Simulation summary

Interstitial Li in Tb2S3 (Pnma) (in the growth that favours it most) was studied in r2SCAN with HSE06 band edges (remark: Its formation energy is below zero at every Fermi level, so either the crystal takes up this defect in bulk, or a competing phase that would limit it isn't listed), where its formation energy E_f of the defect with charge +1 for a Fermi level at the top of the valence band equals -1.44 eV and its formation energy E_f of the defect with charge 0 for a Fermi level at the top of the valence band equals -0.13 eV. The point defect O(i) in Li4UO5 (I4/m) (Δμ at the growth limit of lowest defect ΔH_f) was studied in r2SCAN with HSE06 band edges, where its formation energy E_f of the defect with charge +1 for a Fermi level at the top of the valence band equals 1.60 eV, its formation energy E_f of the defect with charge 0 for a Fermi level at the top of the valence band equals 2.37 eV, its formation energy E_f of the defect with charge -1 for a Fermi level at the top of the valence band equals 5.60 eV and its formation energy E_f of the defect with charge -2 for a Fermi level at the top of the valence band equals 8.44 eV.